Within r2SCAN meta-GGA, cubic Gd$_{2}$AgHg (Fm$\bar{3}$m) is found to have a V/N of 25.3 Å^3/atom.